Q: What does r2SCAN+SOC give for K4ZnAs2 (space group R-3m, #166) (remark: The undoped crystal's own electrons and holes change the coefficient by 10 μV/K or more up to 10¹⁸ per cm³ at 900 K, and the second set's often at heavier doping and lower temperature too. Those values hang on the gap, and on giving electrons and holes the same relaxation time. r2SCAN usually makes a gap too narrow. HSE06 gives these bands a gap of 1.41 eV)?
A: The Seebeck coefficient along a at zero doping and T = 900 K is -554 μV/K and the intrinsic Scc(900 K) is -637 μV/K.

Task: estimate the r2SCAN+SOC result for AgTaS3 (space group Cmcm, #63) (remark: The undoped crystal's own electrons and holes change the coefficient by 10 μV/K or more up to 10¹⁹ per cm³ at 300 K, up to 10²⁰ at 600 K and up to 10²⁰ at 900 K, and the second set's often at heavier doping and lower temperature too. Those values hang on the gap, and on giving electrons and holes the same relaxation time. r2SCAN usually makes a gap too narrow. HSE06 gives these bands a gap of 0.41 eV).
Answer: 300 K thermoelectric power (TEP) without doping 30 μV/K, 600 K thermoelectric power (TEP) without doping 28 μV/K and 900 K thermoelectric power (TEP) without doping 27 μV/K

Task: estimate the r2SCAN+SOC result for Ag2CdSnSe2S2 (space group Fmm2, #42) (remark: The undoped crystal's own electrons and holes change the coefficient by 10 μV/K or more up to 10¹⁹ per cm³ at 600 K and up to 10²⁰ at 900 K, and the second set's often at heavier doping and lower temperature too. Those values, of which some even have their sign reversed, hang on the gap, and on giving electrons and holes the same relaxation time. r2SCAN usually makes a gap too narrow. HSE06 gives these bands a gap of 0.91 eV).
Answer: 300 K thermoelectric power (TEP) without doping -361 μV/K, 600 K thermoelectric power (TEP) without doping -191 μV/K and 900 K thermoelectric power (TEP) without doping -131 μV/K

Task: estimate the r2SCAN+SOC result for Ca2GaGeP (space group P2_1/m, #11) (remark: The undoped crystal's own electrons and holes change the coefficient by 10 μV/K or more up to 10¹⁹ per cm³ at 300 K, up to 10¹⁹ at 600 K and up to 10²⁰ at 900 K, and the second set's often at heavier doping and lower temperature too. Those values hang on the gap, and on giving electrons and holes the same relaxation time. r2SCAN usually makes a gap too narrow. HSE06 gives these bands a gap of 0.34 eV).
Answer: 300 K thermoelectric power (TEP) without doping 46 μV/K, 600 K thermoelectric power (TEP) without doping 37 μV/K and 900 K thermoelectric power (TEP) without doping 36 μV/K

Q: What does r2SCAN+SOC give for LaAg3S3 (space group R-3, #148)?
A: The 900 K thermoelectric power (TEP) without doping is -712 μV/K.

Task: estimate the r2SCAN+SOC result for C12H8FeN10 (space group C2/m, #12).
Answer: Seebeck coefficient along the most conductive principal axis at 900 K without doping 948 μV/K, Seebeck coeff. (intrinsic, 2nd most conductive direction, 900 K) -897 μV/K and intrinsic Seebeck coefficient along the least conductive principal axis at 900 K -571 μV/K

Q: What does HSE06+SOC give for eta-Ta2N3?
A: The Seebeck coefficient along a at zero doping and T = 300 K is 4 μV/K, the Seebeck coefficient along a at zero doping and T = 600 K is 7 μV/K, the Seebeck coefficient along a at zero doping and T = 900 K is 8 μV/K, the intrinsic Seebeck coefficient along the b axis at 300 K is 6 μV/K, the intrinsic Seebeck coefficient along the b axis at 600 K is 10 μV/K and the intrinsic Seebeck coefficient along the b axis at 900 K is 15 μV/K.

Q: What does r2SCAN+SOC give for Pb2Ti3O8 (space group C2/m)?
A: The 900 K thermoelectric power (TEP) without doping is 620 μV/K.

Q: What does HSE06+SOC give for MoCoB (space group Pnma)?
A: The Seebeck coefficient along a at zero doping and T = 300 K is -12 μV/K, the Seebeck coefficient along a at zero doping and T = 600 K is -16 μV/K, the Seebeck coefficient along a at zero doping and T = 900 K is -15 μV/K, the intrinsic Seebeck coefficient along the b axis at 300 K is 2 μV/K, the intrinsic Seebeck coefficient along the b axis at 600 K is 5 μV/K and the intrinsic Seebeck coefficient along the b axis at 900 K is 7 μV/K.

Task: estimate the r2SCAN+SOC result for Zn2Ge2As3P (space group C2, #5) (remark: The undoped crystal's own electrons and holes change the coefficient by 10 μV/K or more up to 10¹⁸ per cm³ at 900 K, and the second set's often at heavier doping and lower temperature too. Those values hang on the gap, and on giving electrons and holes the same relaxation time. r2SCAN usually makes a gap too narrow. HSE06 gives these bands a gap of 1.30 eV).
Answer: 600 K thermoelectric power (TEP) without doping -392 μV/K and 900 K thermoelectric power (TEP) without doping -244 μV/K

Task: estimate the r2SCAN+SOC result for Ga2Te3 (space group Cc) (remark: The undoped crystal's own electrons and holes change the coefficient by 10 μV/K or more up to 10¹⁸ per cm³ at 900 K, and the second set's often at heavier doping and lower temperature too. Those values hang on the gap, and on giving electrons and holes the same relaxation time. r2SCAN usually makes a gap too narrow. HSE06 gives these bands a gap of 1.15 eV).
Answer: Seebeck coefficient along the most conductive principal axis at 600 K without doping 91 μV/K, Seebeck coefficient along the most conductive principal axis at 900 K without doping -1 μV/K, Seebeck coeff. (intrinsic, 2nd most conductive direction, 600 K) -507 μV/K, Seebeck coeff. (intrinsic, 2nd most conductive direction, 900 K) -346 μV/K, intrinsic Seebeck coefficient along the least conductive principal axis at 600 K 31 μV/K and intrinsic Seebeck coefficient along the least conductive principal axis at 900 K -34 μV/K

Q: What does HSE06+SOC give for Sc2TeSe2 (space group Immm, #71)?
A: The Seebeck coefficient along a at zero doping and T = 600 K is 594 μV/K, the Seebeck coefficient along a at zero doping and T = 900 K is 315 μV/K, the intrinsic Seebeck coefficient along the b axis at 900 K is -174 μV/K, the intrinsic Scc(600 K) is 56 μV/K and the intrinsic Scc(900 K) is 73 μV/K.

Task: estimate the r2SCAN+SOC result for PbZrO4 (space group I4_1md, #109).
Answer: Seebeck coefficient along a at zero doping and T = 900 K -577 μV/K and intrinsic Scc(900 K) -646 μV/K

Task: estimate the HSE06+SOC result for TiMo2Se4S2 (space group P3m1).
Answer: 300 K thermoelectric power (TEP) without doping -21 μV/K and 900 K thermoelectric power (TEP) without doping 31 μV/K

Task: estimate the HSE06+SOC result for HfZr2Pd4As4 (space group Pm, #6).
Answer: 300 K thermoelectric power (TEP) without doping -4 μV/K, 600 K thermoelectric power (TEP) without doping -2 μV/K and 900 K thermoelectric power (TEP) without doping 2 μV/K

Q: What does r2SCAN+SOC give for GeSb4S7 (space group P2_1/m, #11) (remark: The undoped crystal's own electrons and holes change the coefficient by 10 μV/K or more up to 10¹⁸ per cm³ at 900 K, and the second set's often at heavier doping and lower temperature too. Those values hang on the gap, and on giving electrons and holes the same relaxation time. r2SCAN usually makes a gap too narrow. HSE06 gives these bands a gap of 1.58 eV)?
A: The 600 K thermoelectric power (TEP) without doping is -551 μV/K and the 900 K thermoelectric power (TEP) without doping is -372 μV/K.

Task: estimate the HSE06+SOC result for ZrTi2Ni4As4 (space group Pm, #6).
Answer: Seebeck coefficient along the most conductive principal axis at 300 K without doping 20 μV/K, Seebeck coefficient along the most conductive principal axis at 600 K without doping 35 μV/K, Seebeck coefficient along the most conductive principal axis at 900 K without doping 46 μV/K, Seebeck coeff. (intrinsic, 2nd most conductive direction, 300 K) -20 μV/K, Seebeck coeff. (intrinsic, 2nd most conductive direction, 600 K) -35 μV/K and Seebeck coeff. (intrinsic, 2nd most conductive direction, 900 K) -47 μV/K

Q: What does HSE06+SOC give for Cd5SeS4 (space group R3m)?
A: The Seebeck coefficient along a at zero doping and T = 900 K is -537 μV/K and the intrinsic Scc(900 K) is -995 μV/K.

Q: What does r2SCAN+SOC give for ordered CdTe0.25Se0.75 (space group P-43m, #215) (remark: The undoped crystal's own electrons and holes change the coefficient by 10 μV/K or more up to 10¹⁸ per cm³ at 900 K, and the second set's often at heavier doping and lower temperature too. Those values hang on the gap, and on giving electrons and holes the same relaxation time. r2SCAN usually makes a gap too narrow. HSE06 gives these bands a gap of 1.21 eV)?
A: The 600 K thermoelectric power (TEP) without doping is -512 μV/K and the 900 K thermoelectric power (TEP) without doping is -339 μV/K.

Q: What does r2SCAN+SOC give for BaIn2 (space group Imma, #74) (remark: The undoped crystal's own electrons and holes change the coefficient by 10 μV/K or more up to 10²¹ per cm³ at 300 K, up to 10²¹ at 600 K and up to 10²¹ at 900 K, and the second set's often at heavier doping and lower temperature too. Those values hang on the overlap, and on giving electrons and holes the same relaxation time. r2SCAN can close a real gap. HSE06 gives these bands no gap)?
A: The intrinsic Scc(300 K) is 17 μV/K, the intrinsic Scc(600 K) is 28 μV/K and the intrinsic Scc(900 K) is 31 μV/K.

Q: What does r2SCAN+SOC give for AgCuIn2S4 (space group I-4, #82) (remark: The undoped crystal's own electrons and holes change the coefficient by 10 μV/K or more up to 10¹⁹ per cm³ at 600 K and up to 10¹⁹ at 900 K, and the second set's often at heavier doping and lower temperature too. Those values, of which some even have their sign reversed, hang on the gap, and on giving electrons and holes the same relaxation time. r2SCAN usually makes a gap too narrow. HSE06 gives these bands a gap of 1.26 eV)?
A: The 300 K thermoelectric power (TEP) without doping is -594 μV/K, the 600 K thermoelectric power (TEP) without doping is -288 μV/K and the 900 K thermoelectric power (TEP) without doping is -192 μV/K.

Q: What does HSE06+SOC give for PdV2O6 (space group C2/c)?
A: The Seebeck coefficient along the most conductive principal axis at 900 K without doping is 608 μV/K, the Seebeck coeff. (intrinsic, 2nd most conductive direction, 900 K) is -170 μV/K and the intrinsic Seebeck coefficient along the least conductive principal axis at 900 K is -333 μV/K.

Task: estimate the r2SCAN+SOC result for InGeSe3 (space group P-31m) (remark: The undoped crystal's own electrons and holes change the coefficient by 10 μV/K or more up to 10¹⁸ per cm³ at 900 K, and the second set's often at heavier doping and lower temperature too. Those values hang on the gap, and on giving electrons and holes the same relaxation time. r2SCAN usually makes a gap too narrow. HSE06 gives these bands a gap of 1.38 eV).
Answer: 600 K thermoelectric power (TEP) without doping -599 μV/K and 900 K thermoelectric power (TEP) without doping -401 μV/K

Task: estimate the r2SCAN+SOC result for SrGe3S4 (space group Pm) (remark: The undoped crystal's own electrons and holes change the coefficient by 10 μV/K or more up to 10¹⁸ per cm³ at 900 K, and the second set's often at heavier doping and lower temperature too. Those values hang on the gap, and on giving electrons and holes the same relaxation time. r2SCAN usually makes a gap too narrow. HSE06 gives these bands a gap of 1.19 eV).
Answer: Seebeck coefficient along the most conductive principal axis at 600 K without doping -462 μV/K, Seebeck coefficient along the most conductive principal axis at 900 K without doping -299 μV/K, Seebeck coeff. (intrinsic, 2nd most conductive direction, 600 K) -408 μV/K, Seebeck coeff. (intrinsic, 2nd most conductive direction, 900 K) -248 μV/K, intrinsic Seebeck coefficient along the least conductive principal axis at 600 K 252 μV/K and intrinsic Seebeck coefficient along the least conductive principal axis at 900 K 177 μV/K

Q: What does HSE06+SOC give for GeAsTe3 (space group P-31m, #162)?
A: The 300 K thermoelectric power (TEP) without doping is -553 μV/K, the 600 K thermoelectric power (TEP) without doping is -254 μV/K and the 900 K thermoelectric power (TEP) without doping is -155 μV/K.

Task: estimate the HSE06+SOC result for Au3SnP7 (space group P2_1/m, #11).
Answer: intrinsic Seebeck coefficient along the least conductive principal axis at 300 K 632 μV/K, intrinsic Seebeck coefficient along the least conductive principal axis at 600 K 315 μV/K and intrinsic Seebeck coefficient along the least conductive principal axis at 900 K 191 μV/K

Task: estimate the r2SCAN+SOC result for SrAu2GeSe4 (space group I222) (remark: The undoped crystal's own electrons and holes change the coefficient by 10 μV/K or more up to 10¹⁸ per cm³ at 900 K, and the second set's often at heavier doping and lower temperature too. Those values hang on the gap, and on giving electrons and holes the same relaxation time. r2SCAN usually makes a gap too narrow. HSE06 gives these bands a gap of 1.11 eV).
Answer: 600 K thermoelectric power (TEP) without doping -33 μV/K and 900 K thermoelectric power (TEP) without doping -19 μV/K

Q: What does HSE06+SOC give for GeSe (space group R-3m, #166)?
A: The 300 K thermoelectric power (TEP) without doping is -159 μV/K, the 600 K thermoelectric power (TEP) without doping is -110 μV/K and the 900 K thermoelectric power (TEP) without doping is -93 μV/K.

Task: estimate the r2SCAN+SOC result for Zr3Ni3Sb4 (space group I-43d, #220) (remark: The undoped crystal's own electrons and holes change the coefficient by 10 μV/K or more up to 10¹⁹ per cm³ at 600 K and up to 10²⁰ at 900 K, and the second set's often at heavier doping and lower temperature too. Those values, of which some even have their sign reversed, hang on the gap, and on giving electrons and holes the same relaxation time. HSE06 gives these bands a gap of 0.55 eV).
Answer: 300 K thermoelectric power (TEP) without doping -381 μV/K, 600 K thermoelectric power (TEP) without doping -226 μV/K and 900 K thermoelectric power (TEP) without doping -164 μV/K

Task: estimate the r2SCAN+SOC result for KMgSb (space group P4/nmm, #129).
Answer: Seebeck coefficient along a at zero doping and T = 900 K -375 μV/K and intrinsic Scc(900 K) -989 μV/K

Q: What does r2SCAN+SOC give for BPSe4 (space group I-4, #82)?
A: The Seebeck coefficient along a at zero doping and T = 900 K is 134 μV/K and the intrinsic Scc(900 K) is 16 μV/K.

Q: What does r2SCAN+SOC give for Bi2MgTe4 (space group R-3m, #166) (remark: The undoped crystal's own electrons and holes change the coefficient by 10 μV/K or more up to 10¹⁸ per cm³ at 300 K, up to 10¹⁹ at 600 K and up to 10²⁰ at 900 K, and the second set's often at heavier doping and lower temperature too. Those values, of which some even have their sign reversed, hang on the gap, and on giving electrons and holes the same relaxation time. r2SCAN usually makes a gap too narrow. HSE06 gives these bands a gap of 0.16 eV)?
A: The Seebeck coefficient along a at zero doping and T = 300 K is -107 μV/K, the Seebeck coefficient along a at zero doping and T = 600 K is -88 μV/K, the Seebeck coefficient along a at zero doping and T = 900 K is -76 μV/K, the intrinsic Scc(300 K) is -10 μV/K and the intrinsic Scc(600 K) is 4 μV/K.